Simulation summary

r²SCAN predicts that Li2EuSiO4 [P3121] has an electron effective mass for density of states calculations of 0.41 mₑ, a conduction-band effective DOS at 300 K of 6.6e+18 cm⁻³, an energy of the next same-spin conduction band above the lowest conduction band of 0.39 eV, an energy separation to the opposite-spin conduction band minimum of 0.41 eV, a hole density-of-states effective mass of 43 mₑ and an effective density of states in the valence band at 300 K of 7.1e+21 cm⁻³. r2SCAN+rVV10 predicts that C6H10O5 [C2, monoclinic] has an electron effective mass for density of states calculations of 15 mₑ, a conduction-band effective DOS at 300 K of 1.5e+21 cm⁻³, a ΔE to next CB of 0.00 eV, a m_h of 3.2 mₑ, a hole density-of-states effective mass of 3.3 mₑ and an effective density of states in the valence band at 300 K of 1.5e+20 cm⁻³. r²SCAN predicts that Bi2 Cs1 O5 Rb3 [Cm, monoclinic] has an electron effective mass for density of states calculations of 3.5 mₑ, a conduction-band effective DOS at 300 K of 1.7e+20 cm⁻³, a ΔE to next CB of 0.43 eV, a m_h of 12 mₑ, a hole density-of-states effective mass of 11 mₑ and an effective density of states in the valence band at 300 K of 9.4e+20 cm⁻³. r2SCAN+rVV10 gives Be1 Na1 Sc1 Te3 [Cmcm, orthorhombic] an electron effective mass for density of states calculations of 0.73 mₑ, a conduction-band effective DOS at 300 K of 1.6e+19 cm⁻³, a ΔE to next CB of 0.17 eV, a m_h of 0.40 mₑ, a hole density-of-states effective mass of 0.88 mₑ and an effective density of states in the valence band at 300 K of 2.1e+19 cm⁻³. r2SCAN+U gives Hf1 Ni1 O6 Te1 [P-31c, trigonal] an electron effective mass for density of states calculations of 0.50 mₑ, a conduction-band effective DOS at 300 K of 9e+18 cm⁻³, an energy of the next same-spin conduction band above the lowest conduction band of 0.45 eV, a m_h of 3.4 mₑ, a hole density-of-states effective mass of 11 mₑ and an effective density of states in the valence band at 300 K of 9.2e+20 cm⁻³. r²SCAN gives Cl2 F4 K2 Sn1 [I4/mmm, tetragonal] an electron effective mass for density of states calculations of 0.71 mₑ, a conduction-band effective DOS at 300 K of 1.5e+19 cm⁻³, a ΔE to next CB of 2.49 eV, a m_h of 11 mₑ, a hole density-of-states effective mass of 18 mₑ and an effective density of states in the valence band at 300 K of 1.9e+21 cm⁻³. r2SCAN+U predicts that Ba1 F6 V2 [P-31m, trigonal] has an electron effective mass for density of states calculations of 0.56 mₑ, a conduction-band effective DOS at 300 K of 1.1e+19 cm⁻³, an energy of the next same-spin conduction band above the lowest conduction band of 1.48 eV and a spacing between the uppermost valence band and the next one of like spin of 0.00 eV. r²SCAN gives Be2 Ca1 Rb2 S4 [C2/m, monoclinic] an electron effective mass for density of states calculations of 1.1 mₑ, a conduction-band effective DOS at 300 K of 2.9e+19 cm⁻³, a ΔE to next CB of 0.24 eV, a m_h of 1.1 mₑ, a hole density-of-states effective mass of 3.3 mₑ and an effective density of states in the valence band at 300 K of 1.5e+20 cm⁻³. r²SCAN predicts that Na3 O6 Sr2 Tc1 [C2/m, monoclinic] has an electron effective mass for density of states calculations of 18 mₑ, a conduction-band effective DOS at 300 K of 1.9e+21 cm⁻³, an energy of the next same-spin conduction band above the lowest conduction band of 0.75 eV, a m_h of 40 mₑ, a hole density-of-states effective mass of 25 mₑ and an effective density of states in the valence band at 300 K of 3.2e+21 cm⁻³. r²SCAN predicts that Li1 O6 Sb1 Sc2 [R3, rhombohedral] has an electron effective mass for density of states calculations of 0.79 mₑ, a conduction-band effective DOS at 300 K of 1.8e+19 cm⁻³, a ΔE to next CB of 1.26 eV, a m_h of 9.3 mₑ, a hole density-of-states effective mass of 23 mₑ and an effective density of states in the valence band at 300 K of 2.7e+21 cm⁻³. r²SCAN gives Rb2BiMoO4(PO4) [Ibca] an electron effective mass for density of states calculations of 3.9 mₑ, a conduction-band effective DOS at 300 K of 1.9e+20 cm⁻³, a ΔE to next CB of 0.00 eV, a m_h of 2.3 mₑ, a hole density-of-states effective mass of 8.0 mₑ and an effective density of states in the valence band at 300 K of 5.7e+20 cm⁻³. r2SCAN+U gives Ni5 O24 P6 V1 [R3, rhombohedral] an electron effective mass for density of states calculations of 6.3 mₑ, a conduction-band effective DOS at 300 K of 3.9e+20 cm⁻³, an energy of the next same-spin conduction band above the lowest conduction band of 0.13 eV, a hole density-of-states effective mass of 19 mₑ, an effective density of states in the valence band at 300 K of 2.1e+21 cm⁻³ and a spacing between the uppermost valence band and the next one of like spin of 0.00 eV. r2SCAN+rVV10 predicts that C10H18N2O7 [Pc, monoclinic] has an electron effective mass for density of states calculations of 10 mₑ, a conduction-band effective DOS at 300 K of 8.1e+20 cm⁻³, a ΔE to next CB of 0.00 eV, a m_h of 7.7 mₑ, a hole density-of-states effective mass of 12 mₑ and an effective density of states in the valence band at 300 K of 1e+21 cm⁻³. r2SCAN+rVV10 predicts that KTlPb2Br6 [R3] has an electron effective mass for density of states calculations of 2.7 mₑ, a conduction-band effective DOS at 300 K of 1.1e+20 cm⁻³, a ΔE to next CB of 0.00 eV, a m_h of 0.50 mₑ, a hole density-of-states effective mass of 0.48 mₑ and an effective density of states in the valence band at 300 K of 8.3e+18 cm⁻³. r²SCAN gives O8 P2 Rh1 Sr1 [C2/m, monoclinic] an electron effective mass for density of states calculations of 12 mₑ, a conduction-band effective DOS at 300 K of 1e+21 cm⁻³, an energy of the next same-spin conduction band above the lowest conduction band of 1.82 eV, a m_h of 5.1 mₑ, a hole density-of-states effective mass of 10 mₑ and an effective density of states in the valence band at 300 K of 8e+20 cm⁻³. r²SCAN gives Al6 B8 O24 Y1 Yb1 [R32, rhombohedral] an electron effective mass for density of states calculations of 17 mₑ, a conduction-band effective DOS at 300 K of 1.8e+21 cm⁻³, a m_h of 44 mₑ, a hole density-of-states effective mass of 23 mₑ, an effective density of states in the valence band at 300 K of 2.8e+21 cm⁻³ and a spacing between the uppermost valence band and the next one of like spin of 0.00 eV. r2SCAN+rVV10 gives Cs1 H4 I2 N1 [I41/amd, tetragonal] an electron effective mass for density of states calculations of 0.35 mₑ, a conduction-band effective DOS at 300 K of 5.3e+18 cm⁻³, a ΔE to next CB of 0.85 eV, a m_h of 2.5 mₑ, a hole density-of-states effective mass of 6.6 mₑ and an effective density of states in the valence band at 300 K of 4.3e+20 cm⁻³. r2SCAN+U gives Na2 Ni1 O6 Pd2 [C2/m, monoclinic] an electron effective mass for density of states calculations of 3.7 mₑ, a conduction-band effective DOS at 300 K of 1.8e+20 cm⁻³, an energy of the next same-spin conduction band above the lowest conduction band of 0.04 eV, a m_h of 11 mₑ, a hole density-of-states effective mass of 12 mₑ and an effective density of states in the valence band at 300 K of 1e+21 cm⁻³. r²SCAN gives Ge1 Pt1 Te1 [Pca21, orthorhombic] an electron effective mass for density of states calculations of 0.78 mₑ, a conduction-band effective DOS at 300 K of 1.7e+19 cm⁻³, a ΔE to next CB of 0.17 eV, a m_h of 0.23 mₑ, a hole density-of-states effective mass of 0.70 mₑ and an effective density of states in the valence band at 300 K of 1.5e+19 cm⁻³. r2SCAN+rVV10 predicts that CmHAt2 [P63/mmc, hexagonal] has an electron effective mass for density of states calculations of 22 mₑ, a conduction-band effective DOS at 300 K of 2.5e+21 cm⁻³, an energy of the next same-spin conduction band above the lowest conduction band of 0.00 eV, a m_h of 1.1 mₑ, a hole density-of-states effective mass of 1.7 mₑ and an effective density of states in the valence band at 300 K of 5.4e+19 cm⁻³. r2SCAN+rVV10 predicts that C10H12CuN8O [P-1, triclinic] has an electron effective mass for density of states calculations of 20 mₑ, a conduction-band effective DOS at 300 K of 2.3e+21 cm⁻³, an energy of the next same-spin conduction band above the lowest conduction band of 1.18 eV, a hole density-of-states effective mass of 19 mₑ, an effective density of states in the valence band at 300 K of 2e+21 cm⁻³ and a spacing between the uppermost valence band and the next one of like spin of 0.22 eV. r2SCAN+rVV10 predicts that C21H48N3NaZn [P1, triclinic] has an electron effective mass for density of states calculations of 2.4 mₑ, a conduction-band effective DOS at 300 K of 9.1e+19 cm⁻³, a ΔE to next CB of 0.32 eV, a m_h of 3.3 mₑ, a hole density-of-states effective mass of 8.2 mₑ and an effective density of states in the valence band at 300 K of 5.9e+20 cm⁻³. r2SCAN+rVV10 gives Na2PbReCl8 [P2/m] an electron effective mass for density of states calculations of 11 mₑ, a conduction-band effective DOS at 300 K of 9.3e+20 cm⁻³, an energy of the next same-spin conduction band above the lowest conduction band of 0.12 eV, a m_h of 0.91 mₑ, a hole density-of-states effective mass of 2.7 mₑ and an effective density of states in the valence band at 300 K of 1.1e+20 cm⁻³. r2SCAN+rVV10 predicts that Cs1 K3 O2 [Pn-3m, cubic] has an electron effective mass for density of states calculations of 0.40 mₑ, a conduction-band effective DOS at 300 K of 6.4e+18 cm⁻³, a ΔE to next CB of 0.98 eV, a m_h of 3.2 mₑ, a hole density-of-states effective mass of 6.3 mₑ and an effective density of states in the valence band at 300 K of 3.9e+20 cm⁻³.